First-principles data

[DFT (r2SCAN)] monoclinic Ca2Ru2As2N [C2/m, No. 12]: product of resistivity and electron mean free path along the least favourable axis = 70.1 ×10⁻¹⁶ Ω m²
[DFT (r2SCAN)] tetragonal MnPd9Ag2 [P4/mmm, No. 123]: product of resistivity and electron mean free path along the least favourable axis = 9.48 ×10⁻¹⁶ Ω m², current spin polarization = 29 %
[DFT (r2SCAN)] hexagonal V6Ge2B [P-62m, No. 189]: product of resistivity and electron mean free path along the least favourable axis = 29.2 ×10⁻¹⁶ Ω m²
[r2SCAN+rVV10] AgTi2Te4 [P-1]: product of resistivity and electron mean free path along the least favourable axis = 179 ×10⁻¹⁶ Ω m²
[DFT (r2SCAN)] Sc3ZrPt4 [I4/mmm]: product of resistivity and electron mean free path along the least favourable axis = 8.62 ×10⁻¹⁶ Ω m²
[DFT (r2SCAN)] monoclinic La3NiSn3 [C2/m, No. 12]: product of resistivity and electron mean free path along the least favourable axis = 47.7 ×10⁻¹⁶ Ω m², current spin polarization = 26 %
[DFT (r2SCAN)] hexagonal LaZrPd4Al2 [P-6m2, No. 187]: product of resistivity and electron mean free path along the least favourable axis = 31.3 ×10⁻¹⁶ Ω m²
[DFT (r2SCAN)] orthorhombic MgRh6Al5 [Immm, No. 71]: product of resistivity and electron mean free path along the least favourable axis = 27.1 ×10⁻¹⁶ Ω m²
[DFT (r2SCAN)] BaSr3Zn8 [P3m1]: product of resistivity and electron mean free path along the least favourable axis = 22.6 ×10⁻¹⁶ Ω m²
[DFT (r2SCAN)] tetragonal CaTiPd2 [P4/mmm, No. 123]: product of resistivity and electron mean free path along the least favourable axis = 18.3 ×10⁻¹⁶ Ω m²
[DFT (r2SCAN)] YCu12 [I4/mmm]: product of resistivity and electron mean free path along the least favourable axis = 16.3 ×10⁻¹⁶ Ω m²
[DFT (r2SCAN)] monoclinic Ca2Pd2Pt [C2/c, No. 15]: product of resistivity and electron mean free path along the least favourable axis = 37.9 ×10⁻¹⁶ Ω m²